First-principles data

Q: What does r2SCAN give for TiCrAlC (space group P63mc, #186)?
A: The mean Bader basin volume (Ti) is 9.8 Å³, the mean Bader basin volume (Cr) is 11.3 Å³, the mean Bader basin volume (Al) is 17.9 Å³ and the mean Bader basin volume (C) is 11.0 Å³.

Q: What does PBEsol give for Sc2Cu3Al5 (space group Cmc21, #36)?
A: The bulk modulus is 105 GPa.

Task: estimate the r2SCAN result for In2GaF6 (space group C2/m, #12).
Answer: electrons per atom (filled shells, Ga 4p) 0.6, band centre from the Fermi level (filled shells, Ga 4p) -7.01 eV, electrons per atom (filled shells, F 2p) 5.5 and band centre from the Fermi level (filled shells, F 2p) -5.71 eV

Q: What does r2SCAN give for Zr6O2N (space group Pnnm, #58)?
A: The plasma frequency is 2.49 eV, the rms Fermi velocity is 2.80 ×10⁵ m/s, the resistivity times mean free path is 23.6 ×10⁻¹⁶ Ω m², the lowest plasma frequency is 2.14 eV, the highest plasma frequency is 3.01 eV and the resistivity times mean free path along best axis is 17.4 ×10⁻¹⁶ Ω m².

Task: estimate the r2SCAN result for MnGeO (space group P1, #1).
Answer: shear modulus 31.1 GPa, Young's modulus 80.4 GPa, Poisson ratio 0.29, density 5.37 g/cm³, hydrostatic bulk modulus 58.7 GPa and universal anisotropy index 1.6

Task: estimate the r2SCAN result for LaAg3Ga2 (space group C2/m, #12).
Answer: width of hyperbolic range 0.00 eV and mean interband ε2 from 800 to 2500 nm 42

Task: estimate the r2SCAN+rVV10 result for a HfGeTe4(010)/Ge4As2Te7(0001) stack.
Answer: work of separation 0.21 J/m², shortest distance across 3.48 Å and interface dipole 0.01 eV

Task: estimate the r2SCAN result for PdPt (space group I41/amd).
Answer: states at the Fermi level 1.14 per eV per atom

Q: What does r2SCAN give for La2Ti3O9 (space group P-1)?
A: The electronic permittivity is 4.70, the ionic permittivity is 22.6, the refractive index is 2.17, the birefringence is 0.135, the reflectance below the gap is 0.136 and the electronic polarisability is 24.4 Å³ per formula unit.

Task: estimate the r2SCAN result for Sc4AgCu (space group P4/mmm, #123) (remark: doubtful).
Answer: density of states within about 0.2 eV of the Fermi level 0.904 states/eV per atom

Task: estimate the r2SCAN result for a neutral missing indium atom (V_In) in La2PdInO6 (space group P21/c, #14) (μ_In at the In-rich limit).
Answer: formation energy 2.45 eV

Q: What does r2SCAN+SOC give for Sr3Ge2N2 (space group P21/m, #11) (remark: The undoped crystal's own electrons and holes change the coefficient by 10 μV/K or more up to 10²¹ per cm³ at 300 K, up to 10²¹ at 600 K and up to 10²¹ at 900 K, and the second set's often at heavier doping and lower temperature too. Those values, of which some even have their sign reversed, hang on the overlap, and on giving electrons and holes the same relaxation time. r2SCAN can close a real gap. HSE06 gives these bands no gap)?
A: The undoped Seebeck coefficient (300 K) is -3 μV/K, the undoped Seebeck coefficient (600 K) is -7 μV/K and the undoped Seebeck coefficient (900 K) is -11 μV/K.

Q: What does PBEsol give for Si5C2Sn3 (space group Cm) (+2% uniaxial strain along [010])?
A: The density of states within about 0.2 eV of the Fermi level is 0.201 states/eV per atom.

Q: What does PBEsol give for SrMg2AsP (space group Cmmm, #65)?
A: The formation energy is -0.84 eV/atom.

Task: estimate the r2SCAN result for RuTaO4 (space group C2/m, #12) (remark: the magnetic order is undecided).
Answer: largest atomic moment 0.60 μB, magnetisation 0.00 T, size of the spin polarisation at Fermi level 0.00 % and lead of parallel spins over the best other order -2 meV per magnetic atom

Q: What does HSE06+SOC give for electrons in Cu3ScS3 (space group R-3)?
A: The Seebeck coefficient at 900 K (doping 1e+18 per cm³) is -756 μV/K, the Seebeck coefficient at 900 K (doping 1e+19 per cm³) is -558 μV/K, the Seebeck coefficient at 900 K (doping 1e+20 per cm³) is -361 μV/K and the Seebeck coefficient at 900 K (doping 1e+21 per cm³) is -172 μV/K.